Simulation summary

With r²SCAN, we obtain for a cubic Pd4SrF12(110) slab (Im-3, no. 204) (outermost layer half a plane of F, subsurface 2 F and F and, on the other side, outermost layer half a plane of F, subsurface F) an average tensile surface stress (τ_11 + τ_22)/2 of 0.1 N/m.
With r²SCAN, we obtain for the (211) surface of CuPdOSe (P4/nmm) (ending in 2 Se over PdO and, on the other side, ending in PdO over 2 Cu) an average tensile surface stress (τ_11 + τ_22)/2 of 2.0 N/m.